Computed values

r2SCAN meta-GGA predicts that cubic RhSi64 (P-43m, cubic) has an E_hull of 42 meV atom⁻¹, an atomisation energy per atom of 4.66 eV per atom, a N(EF) of 0.11 per eV per atom, a γ_bare of 17.6 mJ/(mol K²) and a density ρ of 2.44 g/cm3. PBEsol+DMFT gives tetragonal NbZrN2 (P4/mmm, tetragonal) a Sommerfeld coefficient γ of 4.628 mJ/(mol K²). PBEsol+DMFT predicts that a (100)-oriented surface of tetragonal Rh2ScSi2 (I4/mmm, tetragonal) (3.9 Å film) has a Sommerfeld coefficient γ of 9.565 mJ/(mol K²). r2SCAN meta-GGA predicts that Pd2Au2Zn7 (C2/m) has an E_hull of 94 meV atom⁻¹, an atomisation energy per atom of 2.55 eV per atom, a N(EF) of 0.26 per eV per atom, a γ_bare of 6.7 mJ/(mol K²), a density ρ of 10.34 g/cm3 and a formation enthalpy with spin-orbit coupling of -0.252 eV per atom. r2SCAN meta-GGA predicts that orthorhombic CuLaSrSi3 (Fmmm, orthorhombic) has an E_hull of 27 meV atom⁻¹, an atomisation energy per atom of 4.59 eV per atom, a N(EF) of 0.41 per eV per atom, a γ_bare of 5.76 mJ/(mol K²) and a density ρ of 4.71 g/cm3. r²SCAN, harmonic predicts that cubic ZnSc3O (Pm-3m, cubic) has an upper-to-lower edge frequency ratio of the lowest phonon band gap (r2SCAN, 1 if no gap) of 1.15, a vibrational zero-point energy at the r²SCAN level of 45.0 meV atom⁻¹ and a DFT (r2SCAN) vibrational entropy at T = 298 K of 131.5 J/(mol K). r²SCAN+rVV10 predicts that tetragonal Bi2La2Ca (P4/mbm, tetragonal) has an E_hull of 5 meV atom⁻¹, an atomisation energy per atom of 4.24 eV per atom, a N(EF) of 0.29 per eV per atom, a γ_bare of 3.40 mJ/(mol K²), a density ρ of 7.24 g/cm3 and a formation enthalpy with spin-orbit coupling of -1.066 eV per atom. PBEsol+DMFT gives trigonal MoVSSe3 (P3m1, trigonal) a Sommerfeld coefficient γ of 14.238 mJ/(mol K²). r2SCAN meta-GGA predicts that orthorhombic Pt5Ni2Ta (Pbam, orthorhombic) has an E_hull of 58 meV atom⁻¹, an atomisation energy per atom of 6.10 eV per atom, a N(EF) of 0.69 per eV per atom, a γ_bare of 13.12 mJ/(mol K²), a density ρ of 18.32 g/cm3 and a formation enthalpy with spin-orbit coupling of -0.383 eV per atom. r2SCAN meta-GGA predicts that monoclinic AlAu3Ca2 (Cm, monoclinic) has an E_hull of 18 meV atom⁻¹, an atomisation energy per atom of 3.77 eV per atom, a N(EF) of 0.50 per eV per atom, a γ_bare of 7.02 mJ/(mol K²), a density ρ of 8.82 g/cm3 and a formation enthalpy with spin-orbit coupling of -0.778 eV per atom. PBEsol+DMFT predicts that cubic Ta2Nb (Fd-3m, cubic) has a Sommerfeld coefficient γ of 10.062 mJ/(mol K²). r2SCAN meta-GGA predicts that orthorhombic Pd3Ta2S8 (Pbam, orthorhombic) has a 50 K vibrational entropy of 32 J/(mol K), a 100 K vibrational entropy of 101 J/(mol K), a 200 K vibrational entropy of 240 J/(mol K), a 298 K vibrational entropy of 348 J/(mol K), a 600 K vibrational entropy of 560 J/(mol K) and a 1000 K vibrational entropy of 722 J/(mol K). r²SCAN+rVV10 gives amorphous Ge14Se36S50 (at.%) (remark: a learned potential made the glass) a vibrational entropy at 300 K of 4.35 k_B per atom and a zero-point energy of 36.0 meV atom⁻¹. r2SCAN meta-GGA gives orthorhombic SnPr2S5 (Pbam, orthorhombic) a molar heat capacity at constant volume at 50 K of 51.2 J/(mol K), a molar heat capacity at constant volume at 100 K of 115.2 J/(mol K), a molar heat capacity at constant volume at 200 K of 168.8 J/(mol K), a molar heat capacity at constant volume at 298 K of 184.8 J/(mol K), a molar heat capacity at constant volume at 600 K of 196.0 J/(mol K) and a molar heat capacity at constant volume at 1000 K of 198.4 J/(mol K). r2SCAN meta-GGA predicts that YNi4Al (Cmmm) has an EPC constant λ of 0.18, a Σλ_ν/λ for the three lowest phonon branches (ν = 1–3) of 28 %, a critical temperature for superconductivity of 0.00 K, an anisotropic superconducting transition temperature of 0.00 K, a phonon-enhanced Sommerfeld coefficient of 8.3 mJ/(K² mol of formula units) and a spin-summed Fermi-level DOS of 0.49 per eV per atom. Experimentally, YNi4Al (Haucke compound, P6/mmm) has a Sommerfeld coefficient of 11.82 mJ/(mol K²) (polycrystal, low-temperature calorimetry). r2SCAN meta-GGA gives orthorhombic Bi2BaO6 (Fddd, orthorhombic) a 50 K vibrational entropy of 30.6 J/(mol K), a 100 K vibrational entropy of 77.4 J/(mol K), a 200 K vibrational entropy of 160.2 J/(mol K), a 298 K vibrational entropy of 226.8 J/(mol K), a 600 K vibrational entropy of 366.3 J/(mol K) and a 1000 K vibrational entropy of 476.1 J/(mol K).